Simulation summary

U<sub>3</sub>Co<sub>7</sub>B<sub>2</sub> (space group P6<sub>3</sub>/mmc) was studied in r2SCAN, where its total magnetic moment per formula unit equals 0.00 μB.

CoCuGa2 (space group Fm-3m) was studied in r2SCAN, where its net moment equals 0.00 μB/formula unit.

Within WC, CrNi<sub>2</sub>Rh (space group P4/mmm) is found to have a total magnetic moment per formula unit of 1.51 μB.

Fe<sub>3</sub>Co<sub>3</sub>Si<sub>2</sub> (space group R3m) was studied in WC, where its magnetic moment equals 10.38 μB/formula unit.

K<sub>3</sub>NaMgCl<sub>6</sub> (space group R-3c) was studied in r2SCAN, where its magnetic moment per formula unit equals 0.00 μB.

CaZnPb (space group P6<sub>3</sub>/mmc) was studied in r2SCAN, where its net magnetic moment equals 0.00 μB per formula unit.

Ba<sub>3</sub>Ga<sub>3</sub>N<sub>5</sub> (space group C2/c) was studied in PBE0, where its magnetic moment per formula unit equals 0.00 μB.

Within PBEsol, PbMn<sub>2</sub>O<sub>6</sub> (space group P-31m) (remark: not the ground state) is found to have a magnetic moment of 5.64 μB/formula unit.

Ta<sub>3</sub>GaSi (space group Pmc2<sub>1</sub>) was studied in r2SCAN, where its total magnetization per formula unit equals 0.00 Bohr magnetons.

Within r2SCAN, PdAuPb (space group Pnma) is found to have a total magnetic moment of 0.00 μB/formula unit.

Within r²SCAN+D3(BJ)-ATM, Li<sub>2</sub>VAlO<sub>4</sub> (space group Pmmn) (remark: another spin order may be lower) is found to have a magnetic moment of 2.0 μB per formula unit.

Pd<sub>3</sub>Ga (space group I4/mmm) was studied in PBE, where its magnetic moment per formula unit equals 0.00 μB.

Within PBEsol, HfZrCoNi3Si4 (space group P2) (remark: another spin order may be lower) is found to have a net magnetic moment of 0.84 μB/formula unit.

SrLa<sub>2</sub>Ta<sub>2</sub>O<sub>3</sub>N<sub>4</sub> (space group Cmc2<sub>1</sub>) was studied in rev-vdW-DF2, where its magnetic moment equals 0.00 μB/formula unit.

Within PBE, CsCuNiSe2 (space group I-4m2) is found to have a magnetic moment of 0.00 μB/formula unit.

Cu(C10H10N4)(NO3)2 (space group P-1) was studied in r²SCAN+rVV10 (remark: the magnetic order is undecided), where its net magnetic moment equals 1.00 μB/formula unit.